Calculated properties

HSE06 + SOC run on SrSnSiS4 [P21/m], holes finished: thermopower at 900 K for a doping level of 1e+18 cm⁻³ = 723 uV/K, thermopower at 900 K for a doping level of 1e+19 cm⁻³ = 525 uV/K, thermopower at 900 K for a doping level of 1e+20 cm⁻³ = 330 uV/K, thermopower at 900 K for a doping level of 1e+21 cm⁻³ = 153 uV/K